Calculated properties

Hf3ZrIr4Sn4 in Pm was studied in SevenNet-l3i5 (machine-learned potential) (remark: doubtful: it relaxed to a cell whose proportions differ from the given one's by over 8%), where its unit-cell volume equals 235.8 Å³ and its number of formula units Z equals 1.